Compound; Space group; System; Method; Remark; Result
MgS8Ti4; R-3m; N atom occupying a S lattice site (3-fold site), 1 in 32; PET-OMat-S (machine-learned potential); -; ΔE_sub 0.51 eV
BO5PPb; P3121; electrons in the conduction band; HSE06 + spin-orbit coupling; -; "maximum S²σ/τ at room temperature 8.5 ×10¹⁰ W/(m K² s); maximum S²σ/τ at 600 K 13 ×10¹⁰ W/(m K² s); maximum S²σ/τ at 900 K 14 ×10¹⁰ W/(m K² s)"
ordered Hg0.5Zn0.5Se; I-42d; p-type conduction; r2SCAN + spin-orbit coupling; The undoped crystal's own electrons and holes change the coefficient by 10 μV/K or more up to 10¹⁸ per cm³ at 600 K and up to 10¹⁹ at 900 K, and the second set's often at heavier doping and lower temperature too. Those values, of which some even have their sign reversed, hang on the gap, and on giving electrons and holes the same relaxation time. r2SCAN usually makes a gap too narrow. HSE06 gives these bands a gap of 0.92 eV; "thermopower at 900 K for a doping level of 1e+18 cm⁻³ -126 μV K⁻¹; thermopower at 900 K for a doping level of 1e+19 cm⁻³ 344 μV K⁻¹; thermopower at 900 K for a doping level of 1e+20 cm⁻³ 280 μV K⁻¹; thermopower at 900 K for a doping level of 1e+21 cm⁻³ 131 μV K⁻¹"
Yb2Cu2Al; Immm; -; DFT (r2SCAN); -; N(EF) 0.85 per eV per atom
N3S3Ti4Zr2; C2/c; -; hybrid DFT (HSE06); -; theoretical energy band gap 0.00 eV
alpha-Al2O3; R-3c; complex of a Zr atom occupying an Al lattice site and a C atom occupying an Al lattice site; DFT (r2SCAN); C_Al–Zr_Al(0) has rearranged away from the named sites; "metastable transition level ε(0/+1) measured from the VBM 3.30 eV; metastable transition level ε(-1/0) measured from the VBM 5.13 eV"
delafossite AlCuO2; R-3m; Al interstitial; r2SCAN with HSE06 band edges; further charges may be stable; FWHM at room temperature of the luminescence from electron capture by a centre of charge +2 0.39 eV
CuSe4TlU; P21/m; -; r2SCAN+rVV10; -; absolute value of the spin moment μS at the U site (SOC included) 1.46 Bohr magnetons
La3O6Y; R-3; missing La atom, in the growth that favours it most; r2SCAN with HSE06 band edges; -; formation energy (EF = Eg/2) 1.65 eV
AuLa2Si2Zn; P-6m2; -; DFT (r2SCAN); -; lanthanum site moment 0.04 Bohr magnetons
C10H10F3NO7; P-1; -; r2SCAN+rVV10; -; "n(C 2p) per atom summed over filled states 2.3; centroid of the occupied C 2p PDOS (E_VBM = 0) -5.16 eV; n(H 1s) per atom summed over filled states 0.7; centroid of the occupied H 1s PDOS (E_VBM = 0) -5.13 eV; n(O 2p) per atom summed over filled states 4.6; centroid of the occupied O 2p PDOS (E_VBM = 0) -3.21 eV"
Nb5V5Ge6; Amm2; -; DFT (r2SCAN); -; formation energy -0.48 eV/atom
Tutton salt Rb2Mg(SeO4)2·6H2O; -; -; DFT (r2SCAN); -; "elastic shear modulus 9.4 GPa; elastic modulus 25.1 GPa; Poisson ratio 0.33; calculated density 2.71 g/cm³; bulk modulus of elasticity 25.2 GPa; A^U 0.76"
AsBi3S6; Cmc21; -; r2SCAN shifted to the HSE06 gap + spin-orbit coupling; -; "static refractive index n(0) 3.54; ion-clamped dielectric constant 12.5; refractive index n (λ = 589 nm) 4.30; Δn (long-wavelength limit) 0.182; Δn at 589 nm 0.197; direct-transition absorption onset at α = 1 × 10⁴ cm⁻¹ 1.51 eV"
AsFe2NY; Cmcm; -; DFT (r2SCAN); -; "n(As 4p) per atom summed over filled states 3.9; barycentre of the filled part of the As 4p band referenced to the Fermi energy -5.08 eV; n(N 2p) per atom summed over filled states 4.3; barycentre of the filled part of the N 2p band referenced to the Fermi energy -4.87 eV"
InVO4; I41/a; on the lattice of ScVO4; SCAN+rVV10; -; electron effective mass m* 1.26 mₑ